First-principles data

Crystal	Theory	Binding energy for molecular adsorption [eV]	Activation energy for hydrogen transfer [eV]	BE of the dissociated adsorbate [eV]	Energy released on dissociation [eV]
CF$_3$PH$_2$ bound to a Ge homodimer on the (100) face of germanium at an applied strain of +0.5%	CCSD(T) embedded in MP2	0.615	0.562	2.15	1.54